Q: What does r2SCAN give for ZrRuIrGa in F$\bar{4}$3m (for T = 300 K)?
A: The median free path of the heat carriers is 34 nm, the median heat-carrier speed is 2.5 km/s and the median heat-carrier lifetime is 13 ps.